Formula, Space group, Method, Remark, Result
Al2NP, P3m1, RPBE, -, cell volume V 61.49 Å³; number of atoms in the cell 4
Sr2CuNiCoFeN4, "P-1, no. 2", r2SCAN, -, unit-cell volume 312.6 Å³; number of atoms in the cell 20
Mg2CdSc6In3, "C2/m, no. 12", HSE06, -, unit cell volume (Z = 2) 538.0 Å³; volume per atom 22.42 Å³
CoFe8Ni3, "P2/m, no. 10", HSEsol, -, unit-cell volume (Z = 1) 139.0 Å³; volume per atom 11.59 Å³
Sr2InO3Cl, P4/nmm, r²SCAN+D3(BJ), -, volume of the unit cell 241.1 Å³; number of formula units Z 2; volume per atom 17.22 Å³
KHO, "Cmc2_1, no. 36", PBEsol, -, unit cell volume 158.2 Å³; number of formula units Z 4
V7Ir, "I4/mmm, no. 139", SG4, -, unit cell volume (Z = 2) 208.1 Å³; volume per atom 13.00 Å³
Mg2NiO4, P4122, r2SCAN, -, conventional cell volume (28 atoms) 278.3 Å³
PtMn3, "Pm-3m, no. 221", PBEsol, not the ground state, unit cell volume (Z = 1) 46.34 Å³; volume per atom 11.58 Å³
ScCd3AlO6, "R3m, no. 160", MACE-MPA-0 (machine-learned potential), -, cell volume (hexagonal axes) 454.4 Å³; number of atoms in the cell 33; volume per atom 13.77 Å³
RaIn2O4, "Fd-3m, no. 227", r2SCAN, -, volume of the conventional unit cell 927.9 Å³; number of formula units Z 8
Rh2CdSn, "Fm-3m, no. 225", PBEsol, -, conventional cell volume (16 atoms) 258.0 Å³
C2H6O6P2Pu, "P2_1/c, no. 14", r²SCAN+rVV10, -, unit cell volume (Z = 4) 786.8 Å³
hexagonal Mn5Si3, -, PET-OMat-S (machine-learned potential), -, volume of the conventional unit cell (16 atoms) 187.4 Å³
cubic perovskite CaPdH3, -, PBE, -, conventional cell volume 51.37 Å³; number of atoms in the cell 5
MnAl5, "P-62m, no. 189", r2SCAN, -, unit-cell volume (6 atoms) 84.28 Å³
Mg2Cu5Zn, "P4/mmm, no. 123", r2SCAN, -, volume of the conventional unit cell 105.9 Å³; number of atoms in the cell 8
RhGe2, "I4/mcm, no. 140", LDA, -, volume of the unit cell 182.1 Å³; number of atoms in the cell 12
YIn2AlN4, "Pm, no. 6", PET-OMAD-S (machine-learned potential), -, conventional cell volume 116.6 Å³; number of atoms in the cell 8
HfTi2TaO8, "Pm, no. 6", PBEsol, -, unit cell volume (12 atoms) 135.3 Å³
Ni6InAs, "P4/mmm, no. 123", r2SCAN, -, unit cell volume 94.80 Å³; number of formula units Z 1; volume per atom 11.85 Å³
Ag2Te4O11, "P-1, no. 2", r²SCANh, -, unit cell volume (Z = 2) 445.7 Å³
NbRhPtCu, "I-4m2, no. 119", LDA, -, volume of the conventional unit cell 112.6 Å³; number of formula units Z 2; volume per atom 14.07 Å³
Pt2TeSe, "P-6m2, no. 187", PET-MAD-S 1.6 (machine-learned potential), -, unit-cell volume 81.69 Å³; number of atoms in the cell 4
Ta2Nb2Au, "C2/m, no. 12", r2SCAN, -, unit cell volume 178.9 Å³; number of formula units Z 2
BeGaB, "F-43m, no. 216", SevenNet-l3i5 (machine-learned potential), -, volume of the unit cell (12 atoms) 123.1 Å³
Pb2SeS, "R-3m, no. 166", r²SCANh, -, unit cell volume (hexagonal axes) 336.0 Å³; number of atoms in the cell 12
YGe3, "Cmcm, no. 63", PBEsol, -, conventional cell volume (Z = 4) 320.3 Å³
Cd2Zr3O8, "C2/m, no. 12", LDA, -, unit-cell volume (Z = 2) 355.6 Å³
ErMn2H6, "F-43m, no. 216", r2SCAN, -, unit cell volume (36 atoms) 285.5 Å³; volume per atom 7.930 Å³
Mg2SnGeO6, "R3, no. 146", PBE, -, "cell volume (hexagonal axes, 30 atoms) 332.6 Å³; volume per atom 11.09 Å³"
Sc2Hf6N9, "P-31m, no. 162", r2SCAN, -, conventional cell volume (Z = 1) 206.7 Å³